Task: estimate the r²SCAN result for the Mo_Nb defect in RbB₂NbO₆ (Pmn2₁) (1 in every 4 substituted).
Answer: net spin moment of the cell 0.999 μB

Q: What does PBEsol+SOC give for the Hf_Ga defect (site 1 of 2) in ε-GaSe (1 in every 16 substituted) (remark: doubtful: the moment doesn't fit the electron count, so bands are partly filled on this k-mesh)?
A: The net spin moment of the cell is 0.866 μB, the largest spin moment on one atom is 0.287 μB and the largest orbital moment on one atom, in size is 0.041 μB.

Task: estimate the LDA result for As substituting for O (site 4 of 5) in Bi2Se3O10 (C2/c) (1 in 20).
Answer: net spin moment of the cell 1 μB and largest spin moment on one atom 0.356 μB

Task: estimate the GGA-PBEsol result for the Sb_Sn defect in SnS₂ (I4̄2d) (1 in every 10 substituted).
Answer: net spin moment of the cell 0.999 μB and largest spin moment on one atom 0.123 μB

Task: estimate the LDA result for the neutral v_In defect (site 1 of 2) in NaIn₂BiI₆ (R3) (30 atoms per supercell).
Answer: net spin moment of the cell 1 μB and largest spin moment on one atom 0.369 μB

Task: estimate the r²SCAN result for the Hg_Bi defect (site 2 of 2) in CaBi₂HfO₆ (R3) (1 in every 6 substituted).
Answer: net spin moment of the cell 1 μB and largest spin moment on one atom 0.184 μB

Q: What does r2SCAN50 give for the neutral Cu_Te defect in Cu₃VSe₂Te₂ (Cmm2) (32 atoms per supercell)?
A: The net spin moment of the cell is 1 μB and the largest spin moment on one atom is 1.726 μB.

Q: What does r²SCAN give for the Hf_Ta defect (next to 12 Co, 3 Ta and 1 Ti) in TiTa₂NbCo₈ (Cm) (1 in every 6 substituted) (remark: doubtful: two programs disagree under PBEsol)?
A: The net spin moment of the cell is 33.32 μB.

Q: What does GGA-PBEsol give for the Cl_O defect (next to 2 Si) in V₂Si₂O₇ (Fd3̄m) (1 in every 28 substituted)?
A: The net spin moment of the cell is 17 μB and the largest spin moment on one atom is 1.831 μB.

Task: estimate the r²SCAN result for the Ta_Mo defect (site 1 of 2) in SrMoN₃ (P1) (1 in every 6 substituted).
Answer: net spin moment of the cell 1 μB and largest spin moment on one atom 0.216 μB

Task: estimate the LDA result for the neutral v_As defect in InAl₂NAs₂ (I4̄m2) (30 atoms per supercell).
Answer: net spin moment of the cell 0.968 μB and largest spin moment on one atom 0.210 μB

Q: What does GGA-PBEsol give for the Re_Cd defect in stannite Cu₂CdSiTe₄ (I4̄2m) (1 in every 4 substituted) (remark: doubtful: the moment doesn't fit the electron count, so bands are partly filled on this k-mesh)?
A: The net spin moment of the cell is 1.23 μB and the largest spin moment on one atom is 0.580 μB.

Task: estimate the r²SCAN result for the Zr_In defect (site 1 of 2) in CdIn₂SeTe₃ (P1) (1 in every 10 substituted).
Answer: net spin moment of the cell 1 μB and largest spin moment on one atom 0.492 μB

Q: What does r²SCAN give for the Ge_O defect in antifluorite Li₂O (1 in every 16 substituted)?
A: The net spin moment of the cell is 2 μB.

Q: What does HLE16 give for the neutral Luᵢ defect in Ra₂LuSbO₆ (Fm3̄m) (30 atoms per supercell) (remark: doubtful: the moment doesn't fit the electron count, so bands are partly filled on this k-mesh)?
A: The net spin moment of the cell is 2 μB and the largest spin moment on one atom is 0.285 μB.

Task: estimate the HISS result for the Bi_Mo defect in Y₂Mo₂O₇ (Fd3̄m) (1 in every 8 substituted).
Answer: net spin moment of the cell 13 μB and largest spin moment on one atom 1.414 μB